DFT results

HSE06 run on TiAg3Te4 (P-43m) finished: calculated band gap = 0.0 eV
r2SCAN+rVV10 run on rubidium mercury indium iodide RbHgInI4 (C2/m, no. 12) finished: mean Bader basin volume (Rb) = 31.8 Å³, mean Bader basin volume (Hg) = 44.3 Å³, mean Bader basin volume (In) = 21.9 Å³, mean Bader basin volume (I) = 54.3 Å³
PET-OMAD-S (machine-learned potential) run on Ta3Mo (Fm-3m), (110) surface, 4.6 Å film finished: surface energy = 2.6 J/m2
r2SCAN+rVV10 run on tin lead oxide SnPbO2 (Pbcm, no. 57), superlattice period 2 + 2 finished: mean distance from Sn to its 4 nearest neighbours = 2.271 Å
r2SCAN with HSE06 band edges run on BaAgSF (P4/nmm, no. 129), H interstitial (H_i), Δμ at the growth limit of lowest defect ΔHf (remark: further charges may be stable) finished: formation energy with Fermi level at valence band top (charge +1) = 0.40 eV, formation energy with Fermi level at valence band top (charge -1) = 3.78 eV
r²SCAN run on zirconium bismuth telluride Zr3Bi2Te (Cmcm, no. 63) finished: bulk modulus = 92 GPa
r2SCAN+rVV10 run on N-terminated ε-TaN-structured TaN(11−21) with a Bi(0001) overlayer finished: work of separation = 1.01 J/m², work of adhesion (at most twice the metal's surface energy) = 0.62 J/m², contact angle = 0 degrees, spacing = 1.64 Å
r²SCAN run on r-TiAl2, (116)-oriented surface finished: surface energy = 1.6 J/m2
r²SCAN run on TiNb2Co2NiSi3 (P3m1, no. 156), (11-20)-oriented surface, non-spin-polarized finished: surface energy = 2.8 J/m2
r²SCAN run on AuBe5 (F-43m) finished: permittivity at 633 nm (ε1) = 9.0, permittivity at 633 nm (ε2) = 8.3
r²SCAN run on ordered Ba3Sr0.25Ca0.75Ru2O9 (P-3m1, no. 164) finished: distance to the next valence band of its spin = 0.04 eV
r2SCAN with HSE06 band edges run on titanium tin oxide TiSn3O8 (Immm, no. 71), O self-interstitial (O_i) (remark: further charges may be stable) finished: emission width at 300 K (hole capture at charge -2) = 0.70 eV
r²SCAN run on Ho2Ru3Ge5 (Ibam) finished: elastic constant (C11) = 270 GPa, elastic constant (C12) = 101 GPa, elastic constant (C13) = 84.4 GPa, elastic constant (C22) = 274 GPa, elastic constant (C23) = 103 GPa, elastic constant (C33) = 242 GPa
PBEsol, with HSE06's band energies run on Ca2GeSe2S2 (Ama2) finished: momentum relaxation time of holes = 10 fs, hole mobility from full matrix elements, along the best axis = 17 cm²/(V s), size of the Seebeck coefficient with 10¹⁸ holes per cm³, by that model = 470 μV/K, holes' density-of-states mass on HSE06's bands = 1.10 mₑ, weighted electron mobility, the mobility times the density-of-states mass to the power 3/2 = 16 cm²/(V s), ambipolar mobility = 21.7 cm²/(V s)
r2SCAN+rVV10 run on antifluorite Na2Te(111) on top of fluorite ThO2(111) finished: work of separation = 0.348 J/m², shortest distance across = 2.37 Å, interface dipole = -0.0952 eV
r2SCAN+rVV10 run on Ag2CdSnSe2S2 (C2, no. 5) finished: mean phonon frequency (Ag) = 70 cm-1, mean phonon frequency (Cd) = 94 cm-1, mean phonon frequency (Sn) = 141 cm-1, mean phonon frequency (Se) = 144 cm-1, mean phonon frequency (S) = 248 cm-1
r2SCAN+rVV10 with HSE06 band edges run on Fm-3m CaO(100) on F-43m ZnS(100) finished: valence offset (film less substrate) = -1.16 eV, conduction offset (film less substrate) = 0.75 eV
r2SCAN+rVV10 run on ordered Sn0.5Ge0.5Se0.5S0.5 (Pmc21, no. 26), temperature: 300 finished: lattice thermal conductivity along c at 300 K by the Boltzmann equation in r2SCAN = 1.12 W/(m K)
r²SCAN run on intermetallic Ni2AuIn (I-4m2, no. 119), (100)-oriented surface, thickness t = 7.6 Å finished: mean distance to the nearest neighbour = 2.597 Å, distance between the film's outermost nuclei = 6.147 Å, shortest distance between two atoms = 2.541 Å
r²SCAN run on intermetallic YMg3Ru (P21/m, no. 11) (remark: elastically unstable) finished: elastic constant (C46) = 6.6 GPa
HSE06 run on barium metaniobate (Pbam, no. 55), O 1s photoelectron line finished: binding energy from the valence band top = 526.53 eV
r²SCAN run on lanthanum iridium zinc antimonide La2Ir4ZnSb3 (P-4m2, no. 115) finished: unscreened plasma energy of free electrons = 3.13 eV, least unscreened plasma energy over polarisations = 2.14 eV, lowest plasmon = 15.42 eV, sunlight absorbed by an opaque piece = 50 %, daylight through a 10 nm film = 29 %, width of hyperbolic range = 0.00 eV
r2SCAN+rVV10 with HSE06 band edges run on cubic TiN(100)/cubic Li3Sb(100), lattice match 3 (remark: this method failed a lab check: a barrier's change between two metals on one substrate) finished: electron barrier = 0.848 eV, hole barrier = 0.180 eV
r²SCAN run on C14 Ta2Ni3Si finished: Curie temperature = 439 K, mean field temperature = 578 K, Curie Weiss temperature = 574 K, magnon bandwidth = 754 meV